| Formula | Space group | Theory | Remark | Magnetic moment [μB/formula unit] |
|---|---|---|---|---|
| HfNCl | No. 166 | HSE06+D3 | - | 0.00 |
| Fe6GeGa | P-6m2 | DFT-PBEsol | - | 12.55 |
| Ta2CoB2 | P4/mbm | DFT-PBE | - | 0.00 |
| PuFeAl2 | Cmcm | DFT (r2SCAN) | - | 3.93 |
| C6H14Cl4CoSb2 | P21/c | B1WC | another spin order may be lower | 3.00 |
| V-Fe-Ir compound V2FeIr | No. 47 | DFT (r2SCAN) | the magnetic order is undecided | 3.02 |
| BiVH6 | R-3 | DFT (r2SCAN) | another spin order may be lower | 2.01 |
| CsMoO3 (cesium molybdenum oxide) | No. 11 | BLYP | another spin order may be lower | 1.0 |
| SrMg2Ge (strontium magnesium germanide) | No. 194 | DFT (r2SCAN) | - | 0.00 |
| CoNiTi2O6 (cobalt nickel titanium oxide) | No. 146 | DFT-PBEsol | not the ground state | 5.0 |
| CaHfZrN3 | P-3m1 | DFT (r2SCAN) | - | 0.00 |
| Co2TiSi | Fm-3m | DFT (r2SCAN) | - | 2.0 |
| Tl2Hg2Te3 (thallium mercury telluride) | No. 166 | DFT (r2SCAN) | - | 0.00 |
| Mo2O3 | P-31c | r2SCAN+U | - | 0.00 |
| TaO2 (tantalum oxide) | No. 14 | DFT (r2SCAN) | - | 0.00 |
| La-Ac-Pt compound LaAc4Pt4 | No. 12 | DFT (r2SCAN) | - | 0.00 |
| InVF6 (indium vanadium fluoride) | No. 148 | r2SCAN+U | - | 2.0 |
| Sc2In8O11 (scandium indium oxide) | No. 87 | DFT (r2SCAN) | - | 0.00 |
| CuNi2IO6 | No. 146 | BEEF-vdW | another spin order may be lower | 4.07 |
| Ba3TiSb3 | Cmce | r2SCAN+rVV10 | - | 0.00 |
| FeNb2O6 (iron niobium oxide) | No. 136 | TASK | other calculations of this phase find no net moment | 4.00 |
| Lu2(CN2)3 | No. 155 | DFT (r2SCAN) | - | 0.00 |
| Bi5Fe2O12 | C2/m | r2SCAN+U | the magnetic order is undecided | 9.00 |
| MgTi4C2N3 | No. 166 | DFT (r2SCAN) | - | 0.00 |